Calculated properties

Formula, Symmetry, Theory, Remark, Result
CSi₅, No. 156, PET-OMAD-S (machine-learned potential), -, elastic stiffness c44 52.36 GPa; VRH Poisson's ratio 0.264; empirically estimated Vickers hardness 8.775 GPa; longitudinal sound speed in the polycrystalline material 8.424 km s⁻¹; transverse acoustic velocity vT in polycrystalline form 4.769 km s⁻¹; Debye temperature from elastic constants 620.0 K
ordered Zn₀.₆Mg₀.₄S₀.₈Se₀.₂, No. 119, SevenNet-l3i5+D3(BJ) (machine-learned potential), -, elastic stiffness c44 27.29 GPa; VRH Poisson's ratio 0.355; longitudinal sound speed in the polycrystalline material 5.221 km s⁻¹; transverse acoustic velocity vT in polycrystalline form 2.477 km s⁻¹; Debye temperature from elastic constants 299.8 K
HfAg₂Zn, No. 225, PBEsol, -, elastic stiffness c44 61.61 GPa; polarization-averaged intraband plasma energy 4.807 eV; ρ × λ (directional average) 14.21 10⁻¹⁶ Ω m²; VRH Poisson's ratio 0.413
Ag₂Zn₃Ga₃, No. 155, PET-OMat-S (machine-learned potential), -, elastic stiffness c44 21.23 GPa; VRH Poisson's ratio 0.389; longitudinal sound speed in the polycrystalline material 3.411 km s⁻¹; transverse acoustic velocity vT in polycrystalline form 1.454 km s⁻¹; Debye temperature from elastic constants 190.4 K
LaZnSi, No. 187, MACE-MPA-0 (machine-learned potential), -, elastic stiffness c44 46.08 GPa; VRH Poisson's ratio 0.202; longitudinal sound speed in the polycrystalline material 4.784 km s⁻¹; transverse acoustic velocity vT in polycrystalline form 2.925 km s⁻¹; Debye temperature from elastic constants 340.3 K
HoNi₃B₂, No. 191, MACE-MPA-0 (machine-learned potential), not the ground state, elastic stiffness c44 98.34 GPa; VRH Poisson's ratio 0.271; longitudinal sound speed in the polycrystalline material 6.096 km s⁻¹; transverse acoustic velocity vT in polycrystalline form 3.414 km s⁻¹; Debye temperature from elastic constants 507.3 K
ordered Hf₀.₄Zr₀.₄Ti₀.₂S₂, No. 160, MACE-MPA-0 (machine-learned potential), -, elastic stiffness c44 27.88 GPa; VRH Poisson's ratio 0.244; longitudinal sound speed in the polycrystalline material 5.413 km s⁻¹; transverse acoustic velocity vT in polycrystalline form 3.148 km s⁻¹; Debye temperature from elastic constants 397.1 K
RhAg₂Zn₅, No. 139, PET-MAD-S 1.6 (machine-learned potential), -, elastic stiffness c44 60.27 GPa; VRH Poisson's ratio 0.355; longitudinal sound speed in the polycrystalline material 4.016 km s⁻¹; transverse acoustic velocity vT in polycrystalline form 1.902 km s⁻¹; Debye temperature from elastic constants 261.1 K
ZnN, No. 216, vdW-DF3-opt2, -, elastic stiffness c44 44.66 GPa; VRH Poisson's ratio 0.426
ordered Mg₀.₂₅Cd₀.₂₅Zn₀.₅O, No. 160, MACE-MPA-0 (machine-learned potential), -, elastic stiffness c44 24.77 GPa; VRH Poisson's ratio 0.361; longitudinal sound speed in the polycrystalline material 5.389 km s⁻¹; transverse acoustic velocity vT in polycrystalline form 2.513 km s⁻¹; Debye temperature from elastic constants 354.6 K
MgWRh₂, No. 123, PET-OMat-S (machine-learned potential), -, elastic stiffness c44 112.8 GPa; VRH Poisson's ratio 0.271; longitudinal sound speed in the polycrystalline material 5.000 km s⁻¹; transverse acoustic velocity vT in polycrystalline form 2.801 km s⁻¹; Debye temperature from elastic constants 375.6 K
SrMnSeO6, P312, MACE-MPA-0+D3(BJ) (machine-learned potential), -, elastic stiffness c44 43.76 GPa; VRH Poisson's ratio 0.295; longitudinal sound speed in the polycrystalline material 6.065 km s⁻¹; transverse acoustic velocity vT in polycrystalline form 3.269 km s⁻¹; Debye temperature from elastic constants 464.1 K
MnFe2Pt2Pd, P4/mmm, PET-OMat-S (machine-learned potential), -, elastic stiffness c44 89.65 GPa; VRH Poisson's ratio 0.312; longitudinal sound speed in the polycrystalline material 4.458 km s⁻¹; transverse acoustic velocity vT in polycrystalline form 2.328 km s⁻¹; Debye temperature from elastic constants 319.8 K
MgAgPdZn, No. 216, PBEsol, -, elastic stiffness c44 66.69 GPa; polarization-averaged intraband plasma energy 8.454 eV; ρ × λ (directional average) 7.978 10⁻¹⁶ Ω m²; VRH Poisson's ratio 0.382
CaAg₂Ge, No. 166, PET-OMAD-S (machine-learned potential), -, elastic stiffness c44 21.73 GPa; VRH Poisson's ratio 0.298; longitudinal sound speed in the polycrystalline material 3.436 km s⁻¹; transverse acoustic velocity vT in polycrystalline form 1.842 km s⁻¹; Debye temperature from elastic constants 223.4 K
HfTeH₂, No. 160, LDA, -, elastic stiffness c44 49.57 GPa; VRH Poisson's ratio 0.228; longitudinal sound speed in the polycrystalline material 4.522 km s⁻¹; transverse acoustic velocity vT in polycrystalline form 2.686 km s⁻¹; Debye temperature from elastic constants 376.9 K
TaPdAl, No. 107, PET-OMat-S (machine-learned potential), -, elastic stiffness c44 108.1 GPa; VRH Poisson's ratio 0.304; longitudinal sound speed in the polycrystalline material 4.972 km s⁻¹; transverse acoustic velocity vT in polycrystalline form 2.640 km s⁻¹; Debye temperature from elastic constants 350.6 K
Hf2Cr3Mn, R-3m, PET-OMat-S (machine-learned potential), -, elastic stiffness c44 64.73 GPa; VRH Poisson's ratio 0.347; longitudinal sound speed in the polycrystalline material 5.018 km s⁻¹; transverse acoustic velocity vT in polycrystalline form 2.426 km s⁻¹; Debye temperature from elastic constants 331.9 K
ordered In₀.₅Ga₀.₅P₀.₂₅Sb₀.₇₅, No. 160, PET-OMAD-S (machine-learned potential), -, elastic stiffness c44 19.09 GPa; VRH Poisson's ratio 0.304; empirically estimated Vickers hardness 3.252 GPa; longitudinal sound speed in the polycrystalline material 3.754 km s⁻¹; transverse acoustic velocity vT in polycrystalline form 1.990 km s⁻¹; Debye temperature from elastic constants 215.0 K
SrZnAsF, No. 129, PET-OMAD-S (machine-learned potential), -, elastic stiffness c44 32.62 GPa; VRH Poisson's ratio 0.268; longitudinal sound speed in the polycrystalline material 4.225 km s⁻¹; transverse acoustic velocity vT in polycrystalline form 2.380 km s⁻¹; Debye temperature from elastic constants 297.3 K
CsNa2VSe4, I-42m, PET-MAD-S 1.6+D3(BJ) (machine-learned potential), -, elastic stiffness c44 4.75 GPa; VRH Poisson's ratio 0.343; longitudinal sound speed in the polycrystalline material 2.989 km s⁻¹; transverse acoustic velocity vT in polycrystalline form 1.461 km s⁻¹; Debye temperature from elastic constants 155.9 K
Ta₅Mo, No. 123, EAM (force field), -, elastic stiffness c44 88.32 GPa; VRH Poisson's ratio 0.339; longitudinal sound speed in the polycrystalline material 4.332 km s⁻¹; transverse acoustic velocity vT in polycrystalline form 2.140 km s⁻¹; Debye temperature from elastic constants 275.1 K
CsAgCdTe2, I-4m2, PET-OMat-S+D3(BJ) (machine-learned potential), -, elastic stiffness c44 4.97 GPa; VRH Poisson's ratio 0.349; longitudinal sound speed in the polycrystalline material 2.358 km s⁻¹; transverse acoustic velocity vT in polycrystalline form 1.134 km s⁻¹; Debye temperature from elastic constants 118.5 K
WSi4C5, R3m, PET-MAD-S 1.6 (machine-learned potential), -, elastic stiffness c44 116.9 GPa; VRH Poisson's ratio 0.230